Simulation summary

Formula  Space group  Case  Method  Share of the density of states projected onto magnetic ions at the poorer edge of that gap [%]
CoNbCl6  C2  double counting: following, kelvin: 600  PBEsol+DMFT at 600 K  0.0
SrMnO2  No. 123  double counting: following, kelvin: 600  PBEsol+DMFT at 600 K  0.0
Cs3V2Br9  P63/mmc  double counting: following, kelvin: 600  PBEsol+DMFT at 600 K  79
CaMnVTe3  No. 187  double counting: following, kelvin: 600  PBEsol+DMFT at 600 K  38